{"formula": "CuTa2O6", "sg": "No. 14", "xc": "r2SCAN", "magnetic moment [μB per atom]": 0.00}
{"formula": "Ti2Ta2Ru3Cu", "sg": "No. 160", "xc": "vdW-DF2", "density of states within about 0.2 eV of the Fermi level [states/eV per atom]": 0.699}